Calculated properties

Crystal & Space group & Functional & Remark & Result \\
\hline
cubic ZrWTc$_{2}$ & Fm$\bar{3}$m, No. 225 & r²SCAN+rVV10 & - & total magnetic moment per formula unit 0.00 μB \\
Pd3Si2 & Cmcm & DFT (r2SCAN) & - & magnetic moment per formula unit 0.00 μB \\
rhombohedral AlGeS & R$\bar{3}$m, No. 166 & hybrid DFT (HSE06) & - & magnetic moment 0.00 μB per formula unit \\
trigonal CsMnVCl$_{6}$ & P312, No. 149 & DFT (r2SCAN) & another spin order may be lower & total magnetic moment per formula unit 7.00 μB \\
Ba2Sr4C9 & C2/m & DFT (r2SCAN) & - & total spin moment 0.00 μB per formula unit \\
cubic MnN & F$\bar{4}$3m, No. 216 & DFT (r2SCAN) & - & M$_{tot}$ 0.00 μB per formula unit \\
hexagonal Ni$_{3}$In & - & LDA (VWN) & - & magnetic moment 0.00 μB per formula unit \\
tetragonal Fe$_{2}$Al & I4/mmm, No. 139 & DFT (r2SCAN) & - & total magnetic moment per formula unit 4.90 μB \\
monoclinic AlTaO$_{4}$ & C2/m, No. 12 & r²SCAN+rVV10 & - & total magnetic moment per formula unit 0.00 μB \\
tetragonal SrFe$_{4}$B$_{4}$ & P4$_{2}$/n, No. 86 & DFT (r2SCAN) & - & magnetic moment per formula unit 0.00 μB \\
Cr4AlSiB4 & P2/m & DFT (r2SCAN) & - & M$_{tot}$ 0.07 μB per formula unit \\
C15 ZrZn$_{2}$ & Fd$\bar{3}$m, No. 227 & SCAN & - & total spin moment 1.09 μB per formula unit \\
D022 NbPd3 & I4/mmm & DFT-PBE & - & total magnetic moment 0.00 μB per formula unit \\
WNi3 & Pm-3m & revTPSS & another spin order may be lower & total magnetic moment per formula unit 1.82 μB \\
CuCd2BSe4 & I-42m & r²SCAN+rVV10 & - & total magnetic moment 0.00 μB/formula unit \\
trigonal Li$_{2}$ZrI$_{6}$ & P$\bar{3}$1m, No. 162 & r²SCAN+rVV10 & - & total spin moment 0.00 μB/formula unit \\
orthorhombic LaScO3 & Pnma & r²SCAN+U & - & M$_{tot}$ 0.00 μB per formula unit \\
fergusonite LuNbO$_{4}$ & C2/c, No. 15 & DFT (r2SCAN) & - & total spin moment 0.00 μB per formula unit \\
orthorhombic Sc$_{3}$Ni$_{3}$Zn & Cmcm, No. 63 & DFT (r2SCAN) & - & total spin moment 0.00 μB per formula unit \\
monoclinic FePdPt$_{3}$ & Cm, No. 8 & DFT (r2SCAN) & another spin order may be lower & total spin moment 4.77 μB per formula unit \\
Li3EuBi2S6 & C2/m & DFT-PBEsol & another spin order may be lower & total spin moment 6.10 μB per formula unit \\
CsGaO2 & I-42d & r²SCAN+rVV10 & - & magnetic moment 0.00 μB/formula unit \\
α-GeSe & Pnma, No. 62 & HSE06+D3 & - & magnetic moment 0.00 μB per formula unit \\
monoclinic BaFe$_{2}$P$_{4}$O$_{14}$ & C2/c, No. 15 & DFT (r2SCAN) & not the ground state & net magnetic moment 10.00 μB/formula unit \\